Simulation summary

r²SCAN predicts that Mg2YbB6 (P6/mmm) has a density ρ of 5.19 g cm⁻³, an E_hull (compound itself excluded from the hull) of 115 meV/atom, a cohesive energy of 5.00 eV/atom and a DOS at the Fermi level of 0.55 per eV per atom.

r²SCAN predicts that CoCuTlS2 (Cc) has a density ρ of 6.26 g cm⁻³, an E_hull (compound itself excluded from the hull) of 62 meV/atom and a cohesive energy of 3.68 eV/atom.

r²SCAN gives MgBaF4 (Cmc2_1) a density ρ of 4.54 g cm⁻³, an E_hull (compound itself excluded from the hull) of 4 meV/atom and a cohesive energy of 5.23 eV/atom. Measurements on it find a density of 4.5 g/cm³.

r²SCAN predicts that Rh3Te4 (C2/m) has a density ρ of 8.75 g cm⁻³, an E_hull (compound itself excluded from the hull) of -2 meV/atom, a cohesive energy of 4.06 eV/atom and a DOS at the Fermi level of 0.41 per eV per atom.

r²SCAN+D4 gives ScTeI (P2_1/m) a density ρ of 4.89 g cm⁻³ and an E_hull (compound itself excluded from the hull) of 23 meV/atom.

r²SCAN predicts that CuMgAs (Pmmn) has a density ρ of 5.23 g cm⁻³, an E_hull (compound itself excluded from the hull) of 125 meV/atom, a cohesive energy of 3.15 eV/atom and a DOS at the Fermi level of 0.42 per eV per atom.

r²SCAN predicts that PbRh (P6_3/mmc) has a density ρ of 12.48 g cm⁻³, a cohesive energy of 4.27 eV/atom and a DOS at the Fermi level of 0.37 per eV per atom.

r²SCAN gives Mo2CuBiO8 (I-4) a density ρ of 6.54 g cm⁻³, an E_hull (compound itself excluded from the hull) of 39 meV/atom and a cohesive energy of 5.07 eV/atom.